First-principles data

La2IrPdGe4 (Amm2) was studied in DFT-r2SCAN, where its avg. Bader charge (La) equals 1.57 e, its avg. Bader charge (Ir) equals -1.25 e, its avg. Bader charge (Pd) equals -0.86 e and its avg. Bader charge (Ge) equals -0.26 e.
Within r²SCAN+U, Rb2PuO3 (C2/m) is found to have an O 2p orbital occupancy per atom of 4.9 and an O 2p-band center vs. VBM (occupied states) of -2.42 eV.
Within DFT-r2SCAN, Sr5Ag2O8 (I4/mmm) is found to have a maximum phonon frequency of 612 cm⁻¹, a highest zone-center longitudinal optical phonon frequency of 601 cm⁻¹, an average phonon wavenumber of 266 cm⁻¹, a θD (from mean phonon frequency) of 511 K, a widest gap in the phonon density of states of 0 cm⁻¹ and a zero-point energy of 49.5 meV atom⁻¹.
NbRh2Pt (P4/mmm) was studied in PET-MAD-S 1.6 (machine-learned potential), where its softest optical mode frequency at q = 0 (negative if unstable) equals 114.0 cm⁻¹.
Ba2MgSeO6 (Fm-3m) was studied in diffusion Monte Carlo on cohesion (with LDA's fixed nodes), where its diffusion Monte Carlo cohesive energy equals 4.66 eV/atom.
Within DFT-r2SCAN, HfCoGa2 (I4mm) is found to have an absorption cross section per unit volume of a small sphere in water from 400 to 700 nm of 9.8 μm²/μm³ and an absorption cross section per unit volume of a small sphere in water from 700 to 1350 nm of 4.3 μm²/μm³.
Free holes in Ca4BiAsO (I4mm) was studied in HSE06 + spin-orbit coupling, where its maximum PF/τ at 600 K with a Seebeck coefficient of at least 100 μV/K in magnitude equals 9.6 ×10¹⁰ W/(m K² s) and its maximum PF/τ at 900 K with a Seebeck coefficient of at least 100 μV/K in magnitude equals 20 ×10¹⁰ W/(m K² s).
A zirconium dopant on a lutetium site (ZrLu) in Lu6WO12 (R-3) was studied in DFT-HSE06 (remark: further charges may be stable), where its transition level ε(+1/0) measured from the VBM equals 3.35 eV and its transition level ε(+1/0) measured down from the CBM equals 0.96 eV.
Within r²SCAN+rVV10, BiRh2Te3 (P-3m1) is found to have a Te 5s orbital occupancy per atom of 1.8, a centre of gravity of the occupied Te 5s states with respect to the Fermi energy of -11.52 eV, a Te 5p orbital occupancy per atom of 4.1 and a centre of gravity of the occupied Te 5p states with respect to the Fermi energy of -3.26 eV.
Within DFT-HSE06, SrAg2S2 (I4_1/amd) (uniaxial [100] strain of +1.5%, laterally clamped) is found to have a computed lowest direct bandgap of 3.136 eV, a directionally averaged hole effective mass (harmonic mean) of 0.545 mₑ, an elastic strain energy of 0.806 meV atom⁻¹ and a σ_uniaxial (tensile > 0) of 0.826 GPa.
Ca2LaTaO6 (Pc) was studied in DFT-r2SCAN, where its u_rms(Ca) along a at 298 K equals 0.084 Å, its RMS atomic displacement (Ca, b axis, 298 K) equals 0.078 Å, its square root of the c-axis mean-square displacement (MSD) of Ca at 298 K equals 0.091 Å, its u_rms(La) along a at 298 K equals 0.082 Å, its RMS atomic displacement (La, b axis, 298 K) equals 0.077 Å and its square root of the c-axis mean-square displacement (MSD) of La at 298 K equals 0.082 Å.
Within DFT-r2SCAN, the (110) surface of TiVRuSn (F-43m) (11.1 Å film) is found to have a surface energy γ of 1.96 J/m2.
double perovskite Sr2DyRuO6 was studied in DFT-HSE06 (remark: 4f levels left out), where its computed Eg equals 2.38 eV.
Within DFT-r2SCAN, Ta5Cr4Rh (P4/mmm) is found to have a plasma energy ħω_p of 3.99 eV, an rms Fermi velocity ⟨v_F²⟩^(1/2) of 4.01 ×10⁵ m/s, a ρ0 × λ of 13.7 ×10⁻¹⁶ Ω m², a lowest plasma frequency ωp of 2.92 eV, a largest intraband plasma frequency of 4.43 eV and a ρλ product along the best axis of 11.0 ×10⁻¹⁶ Ω m².
Within DFT-PBEsol, Y5SiS4 (I4/m) is found to have a softest optical mode frequency at q = 0 (negative if unstable) of 111.4 cm⁻¹.
Within r²SCAN with hybrid band edges, a-Sc0.9Ga0.1O1.5/4H-SiC (remark: a learned potential made the glass) is found to have a VBO (4H-SiC relative to Sc0.9Ga0.1O1.5) of 2.091 eV.
a (010)-oriented Pb3SeTe2 surface (Pmmn) (12.7 Å thick layer) was studied in rSCAN, where its surface EA equals 3.42 eV.
CaMoF5 (C2/c) was studied in r²SCAN+U, where its shear modulus μ equals 27.0 GPa, its modulus of elasticity equals 72.2 GPa, its ν equals 0.34, its crystallographic density Dx equals 3.45 g/cm³, its bulk modulus of elasticity equals 73.9 GPa and its Ranganathan–Ostoja-Starzewski anisotropy index equals 8.1.
Y2Ni4IrGa3 (P-4m2) was studied in DFT-r2SCAN, where its Y 4d PDOS at EF (states/eV/Y atom) equals 0.71, its Ni 3d PDOS at EF (states/eV/Ni atom) equals 0.76, its Ir 5d PDOS at EF (states/eV/Ir atom) equals 1.28, its Ga 4s PDOS at EF (states/eV/Ga atom) equals 0.078 and its Ga 4p PDOS at EF (states/eV/Ga atom) equals 0.41.
Rb2VBr4 (I4/mmm) was studied in r²SCAN+U+rVV10, where its Rb 4p orbital occupancy per atom equals 6.0, its Rb 4p-band center vs. VBM (occupied states) equals -10.41 eV, its V 3d orbital occupancy per atom equals 3.7, its V 3d-band center vs. VBM (occupied states) equals -0.88 eV, its Br 4p orbital occupancy per atom equals 5.6 and its Br 4p-band center vs. VBM (occupied states) equals -2.50 eV.
cubic SrO(100) on a cubic LiCl(100) substrate, lattice match 2 was studied in r²SCAN+rVV10, where its separation work equals 0.376 J/m2, its minimum interfacial distance equals 1.88 Å and its interfacial dipole equals -0.488 eV.
Y4Ru3In (P4/mmm) was studied in DFT-r2SCAN, where its atomic volume equals 21.2 A^3/atom.
SnSi2As4 (P-42m) was studied in DFT-HSE06, where its computed smallest direct band-gap energy Eg,dir equals 0.49 eV, its computed energy gap including spin-orbit interaction equals 0.31 eV and its computed Eg^dir (with SOC) equals 0.44 eV.
RbBe2(BO3)F2 (R-3c) (absolute temperature 300 K) was studied in DFT-r2SCAN, where its frequency ω at which the normalized cumulative κL of 100 nm grains reaches 50% equals 266 cm⁻¹ and its frequency ω at which the normalized cumulative κL of 100 nm grains reaches 90% equals 577 cm⁻¹.